Simulation summary

At the HSE06 hybrid DFT level, H_i in orthorhombic NdPS in Pnma, #62 (remark: 4f levels left out) shows a (+/0) donor level above the valence band of 0.75 eV and a (+/0) donor level below the conduction band of 0.02 eV.
At the revPBE+D3 level, rock-salt TiN shows a magnetic moment per atom of 0.0 μB per atom.
According to r2SCAN meta-GGA, trigonal GaScTeO6 in P-31c, #163 has a Sc c-axis RMS displacement at 298 K of 0.061 Å, a u_rms,⊥c(Sc, 298 K) of 0.066 Å, a Ga c-axis RMS displacement at 298 K of 0.076 Å, a u_rms,⊥c(Ga, 298 K) of 0.056 Å, a Te c-axis RMS displacement at 298 K of 0.056 Å and a u_rms,⊥c(Te, 298 K) of 0.049 Å.
At the r²SCAN+rVV10 level, rhombohedral ordered Sn0.125Ge0.875Te in R3m, #160 shows a B_0 of 36 GPa.
According to r2SCAN meta-GGA, monoclinic Al2Zn2Au3 in C2/m, #12 has a calculated E_g (with SOC) of 0.00 eV.
According to r²SCAN+rVV10, the La2SiO5(100) (X1 oxyorthosilicate structure)/Rh(001) interface (remark: this method failed a lab check: a work of adhesion's change between two substrates) has an interfacial cleavage energy of 1.52 J/m², an adhesion energy W_ad (capped at twice the metal's surface energy) of 1.52 J/m² and an equilibrium contact angle of 120 °.
At the r²SCAN+rVV10 level, tetragonal AgCu3Ba2Sb4 in P-4m2, #115 shows a Ba 5p orbital occupancy per atom of 6.0, a Ba 5p-band center vs. E_F (occupied states) of -13.53 eV, a Cu 3d orbital occupancy per atom of 9.8, a Cu 3d-band center vs. E_F (occupied states) of -2.95 eV, an Ag 4d orbital occupancy per atom of 9.8 and an Ag 4d-band center vs. E_F (occupied states) of -5.02 eV.
At the r2SCAN meta-GGA level, CsPdBr3 in C2/m (+4.5% biaxial strain in the (100) plane, other dimensions held) (remark: without LO-TO splitting) shows a highest optical phonon frequency at Γ of 255 cm⁻¹.
At the OFR2 level, trigonal GaPbPt4Y2 in P-3m1, #164 shows a density of states within about 0.2 eV of the Fermi energy of 0.551 states/eV per atom.
At the r2SCAN meta-GGA level, Na3Ta2BiO9 in P-3m1 shows a volume per atom of 13 Å3/atom.
According to r²SCAN+U+rVV10, orthorhombic VPb3Cl8 in C222, #21 has an on-site magnetic moment m_V of 2.51 μB.
At the r²SCAN+SOC level, rhombohedral Ni6AgS8 in R-3, #148 shows a Ni orbital magnetic moment (spin quantization axis along c) of 0.016 μB.
According to DFT (PBEsol), orthorhombic AlCuNiAg in Pmmm, #47 has a volume per atom of 13 Å3/atom.
According to r²SCAN+rVV10, monoclinic BeSrI4 in P21/m, #11 has an E_f of -1.3 eV per atom.
At the r2SCAN meta-GGA level, tetragonal ordered Ba0.75Ca0.25 in P4/mmm, #123 shows an E_f of 0.0 eV per atom.
According to r2SCAN meta-GGA, monoclinic Ta2MnSe4 in C2/m, #12 (at a temperature of 300 K) has a third- to second-order force ratio F_3/F_2 in percent at classical thermal displacements of 16, a % of heat-carrying phonon scattering from 4ph processes of 7 and a percent of lattice heat conduction due to interband phonon tunneling of 4.
According to r²SCAN and r²SCAN+rVV10, orthorhombic Bi2CaBa2 in Cmc21, #36 (remark: signs depend on the cell's orientation) has an electronic part of the linear electro-optic coefficient r23 of 1.90 pm/V, an electronic part of the linear electro-optic coefficient r42 of 1.85 pm/V, an electronic part of the linear electro-optic coefficient r33 of -1.08 pm/V, an electronic part of the linear electro-optic coefficient r13 of -0.02 pm/V and an electronic part of the linear electro-optic coefficient r51 of -0.02 pm/V.
According to PET-OMat-S+D3(BJ) (machine-learned potential), HfSnS4 in Cm has an ω_max(Γ) of the simulation cell of 356.9 cm⁻¹.
According to LAK, cubic SrCsH3 in Pm-3m, #221 (in the unit cell of CsCaH3) has a CBM effective mass of 0.44 m₀.
At the DFT (PBEsol) level, orthorhombic Ge7C in Amm2, #38 (biaxial ε_∥ = -0.8%, (001) plane) shows a wavenumber of the lowest-lying optical phonon at the Brillouin zone centre (negative if imaginary) of 49.11 cm⁻¹.
According to r²SCAN+rVV10, orthorhombic Sr6SbSe4 in Cmcm, #63 has a Bader volume averaged over Sr sites of 21.4 Å³, a Bader volume averaged over Sb sites of 60.6 Å³ and a Bader volume averaged over Se sites of 41.8 Å³.
At the r2SCAN meta-GGA level, triclinic MgNa3HP2O8 in P-1, #2 shows a mean Bader charge on sodium atoms of 0.89 e, a mean Bader charge on magnesium atoms of 1.79 e, a mean Bader charge on hydrogen atoms of 0.64 e, a mean Bader charge on phosphorus atoms of 3.87 e and a mean Bader charge on oxygen atoms of -1.61 e.
According to rev-vdW-DF2, trigonal Bi2Pb2S5 in P-3m1, #164 has a volume per atom of 26 Å3/atom.
According to rMS-RPBEl, cubic Co4RuMo in F-43m, #216 has a magnetic moment per atom of 1.1 μB per atom.